crystal  space group  method  interband ε2 (3 eV)  interband ε2 (5 eV)
LaMgAuGa  F-43m  r2SCAN meta-GGA  12  5.9
As2NiY  P4/nmm, tetragonal  r2SCAN meta-GGA  11  7.2
Ir5NbTi2  Pbam, orthorhombic  r2SCAN meta-GGA  32  12
FeGaIrNb  F-43m, cubic  r2SCAN meta-GGA  25  14